{"formula": "Sn2LiAs2", "sg": "R-3m", "xc": "HSEsol", "cell volume V (hexagonal axes) [Å³]": 344.5, "number of atoms in the cell": 15}